Calculated properties

* zirconyl sulphate in C2/c: r2SCAN shifted to the HSE06 gap refractive index at 589 nm in a direction 32° from the a axis 1.70, index of refraction for b-polarized light (589 nm) 1.78, principal index of refraction at λ = 589 nm with vibration direction 31° from c 1.83
* C$_{12}$H$_{22}$Co$_5$O$_{14}$ in P$\bar{1}$: r2SCAN+rVV10 shifted to the HSE06 gap refractive index for 589 nm light polarised at an angle of 58° to the b-axis 1.58, principal index of refraction at λ = 589 nm with vibration direction 30° from c 1.62, refractive index at 589 nm in a direction 32° from the a axis 1.69
* Na$_5$At$_4$Cl in I4/mmm: r2SCAN+rVV10 shifted to the HSE06 gap ordinary refractive index at 589 nm 1.99, real part of the refractive index for E ∥ c at 589 nm 1.98
* C14H18Cl2N2Pd in P-1: r2SCAN+rVV10 shifted to the HSE06 gap refractive index for 589 nm light polarised at an angle of 27° to the b-axis 1.69, principal index of refraction at λ = 589 nm with vibration direction 51° from c 1.83, refractive index at 589 nm in a direction 38° from the a axis 1.90
* Bi$_2$Pd$_4$Zr$_3$Sb$_2$ in I$\bar{4}$2m: r2SCAN shifted to the HSE06 gap ordinary refractive index at 589 nm 5.32, real part of the refractive index for E ∥ c at 589 nm 4.77
* C$_{18}$H$_{12}$N$_6$ in P$\bar{1}$: r2SCAN+rVV10 shifted to the HSE06 gap refractive index at 589 nm in a direction 14° from the a axis 1.59, real part of the refractive index for E ∥ c at 589 nm 2.09, index of refraction at 589 nm for light polarized almost perpendicular to the ac-plane 2.11
* AuPuI6 in P-1: r2SCAN+rVV10 shifted to the HSE06 gap refractive index at 589 nm in a direction 42° from the a axis 2.28, refractive index n for 589 nm light polarised almost normal to the a–b plane 3.11, refractive index for 589 nm light polarised at an angle of 28° to the b-axis 4.01
* ReRaH$_9$ in P6$_3$/mmc: r2SCAN shifted to the HSE06 gap ordinary refractive index at 589 nm 1.91, real part of the refractive index for E ∥ c at 589 nm 1.96